First-principles data

| compound | symmetry | theory | result |
|---|---|---|---|
| Ti2ZnB2 | P4/mbm, tetragonal | r2SCAN | unit cell volume (10 atoms) 110.0 Å³ |
| Sr2Zn3(PO4)2(TeO3)2 | P2_1/c, monoclinic | r2SCAN+rVV10 | unit cell volume (46 atoms) 615.9 Å³ |